[r2SCAN+U+rVV10] barium manganese chloride (BaMnCl5) in Cc: nearest-neighbour Mn–Cl distance = 2.27 Å, nearest-neighbour Ba–Cl distance = 3.16 Å